First-principles data

We ran PBEsol on Zr₃C₂As in P6₃/mmc and found that its density of states within about 0.4 eV of the Fermi level is 0.363 states/eV per atom, its shear modulus (Hill average) is 109.8 GPa, its Young's modulus (Hill average) is 276.3 GPa, its elastic constant C11 is 298.7 GPa, its elastic constant C12 is 127.2 GPa and its elastic constant C13 is 134.2 GPa. We ran r2SCAN on a neutral gold vacancy (VAu) (next to 10 Au and 2 Bi) in Au₇Bi in Fm3̄m (simulation box of 32 atoms) and found that its density of states within about 0.4 eV of the Fermi level is 0.329 states/eV per atom. We ran SCAN+rVV10 on HfV₃S₅Te₃ in P3m1 and found that its density of states within about 0.4 eV of the Fermi level is 0.400 states/eV per atom, its spin polarisation near the Fermi level is 25.27 % and its largest spin moment on one atom is 1.250 μB. When URuB₄ in Cmmm is calculated with PBEsol (remark: doubtful: the average over energy may be far from the value at the Fermi level itself, and can even change the other way), the density of states within about 0.4 eV of the Fermi level is 0.907 states/eV per atom. When TiNb₅Al₂C₄ in P3m1 is calculated with HSE06, the density of states within about 0.4 eV of the Fermi level is 0.250 states/eV per atom. When MoPt4S6Se4 in P3m1 is calculated with rSCAN, the density of states within about 0.4 eV of the Fermi level is 0.235 states/eV per atom. We ran r2SCAN on Al substituting for Zn in AuZnGe in F-43m (1 in 8) and found that its density of states within about 0.4 eV of the Fermi level is 0.263 states/eV per atom. When TiSnS₂Se₂ in P1 is calculated with rVV10 (remark: doubtful: it relaxed to a cell whose proportions differ from the given one's by over 8%), the density of states within about 0.4 eV of the Fermi level is 0.304 states/eV per atom. When Sc₂GaS in P6₃/mmc is calculated with PBEsol+SOC, the density of states within about 0.4 eV of the Fermi level is 0.545 states/eV per atom. When a neutral rhodium antisite on the aluminum site (RhAl) in RhPtAl₂ in Cmmm (simulation box of 32 atoms) is calculated with WC, the density of states within about 0.4 eV of the Fermi level is 0.328 states/eV per atom. When a bromine dopant on a tellurium site (BrTe) in Cr₅Te₄Se₄ in C2/m (1/8 substitution) is calculated with r2SCAN, the density of states within about 0.4 eV of the Fermi level is 0.262 states/eV per atom, the spin polarisation near the Fermi level is 70.71 %, the net spin moment of the cell is 29.24 μB and the largest spin moment on one atom is 3.296 μB. We ran r2SCAN on MnFe₄Ni in P1̄ and found that its density of states within about 0.4 eV of the Fermi level is 1.030 states/eV per atom, its spin polarisation near the Fermi level is 4.29 % and its largest spin moment on one atom is 3.033 μB. When CaPbCu2As2F2 in Imma is calculated with PBEsol, the density of states within about 0.4 eV of the Fermi level is 0.373 states/eV per atom, the highest zone-centre vibration of the computed cell is 361.4 cm⁻¹ and the energy of mixing from CaCuAsF and PbCuAsF in the P4/nmm structure is -3.404 meV/atom. We ran LDA on VMoSi4 in C2/m and found that its density of states within about 0.4 eV of the Fermi level is 0.338 states/eV per atom. We ran BEEF-vdW on a neutral tantalum antisite on the platinum site (TaPt) in Ta₄Pt in I4/m (simulation box of 25 atoms) and found that its density of states within about 0.4 eV of the Fermi level is 0.796 states/eV per atom. When neutral oxygen at an interstitial site (Oᵢ) in HfNiZn₁₁ in P1̄ (simulation box of 26 atoms) is calculated with SG4, the density of states within about 0.4 eV of the Fermi level is 0.304 states/eV per atom.